First-principles data

compound  space group  functional  net moment [μB/formula unit]
K2CdSnTe4  I-42m  DFT (r2SCAN)  0.00
monoclinic MgSeO₃  C2/c  hybrid DFT (HSE06)  0.00